- zinc-blende CdTe: DFT-r2SCAN calculated E_gap 1.2 eV [expt.: band gap = 1.45 eV (298 K)]
- Na3BaYb2BiSb2 (Amm2): DFT-HSE06 calculated E_gap 1.0 eV